DFT results

[r2SCAN] Ba2BiO6Sr (space group #14): incompressibility = 91 GPa
[PBEsol] Cs2O2Pd (space group #71), constrained to the Rb2PdO2 lattice: incompressibility = 99 GPa
[r2SCAN] Ga8Sc2Zn (space group #123): incompressibility = 78 GPa
[PBEsol] Al5Mo (space group #189): incompressibility = 120 GPa
[r2SCAN] Ca3Se4Sn (space group #123): incompressibility = 52 GPa
[r2SCAN] GaPtZr (space group #190): incompressibility = 170 GPa
[r2SCAN] MnFeB3 (space group Cmcm): incompressibility = 223 GPa
[r2SCAN] NiPt2W (space group #139): incompressibility = 301 GPa
[r2SCAN] BiLa3O7 (space group #63): incompressibility = 120 GPa
[MACE-MPA-0 (machine-learned potential)] C3Ti3Zr (space group #63), constrained to the Ti3VC3 lattice: incompressibility = 312 GPa
[r²SCAN+U+rVV10] Cl17PW6 (space group #5): incompressibility = 17 GPa
[vdW-DF-cx] uranium dioxide (space group #225): incompressibility = 218 GPa [lab value: bulk modulus = 212.7 GPa (fluorite, single crystal, from stiffness constants)]
[r²SCAN+rVV10] CuHgSbSe3 (space group P213): incompressibility = 21 GPa
[r2SCAN] NbS4 (space group #124): incompressibility = 76 GPa
[r2SCAN] Ca2O6RuTb (space group #14): incompressibility = 153 GPa
[r2SCAN] AuLaMg2Sn (space group #107): incompressibility = 64 GPa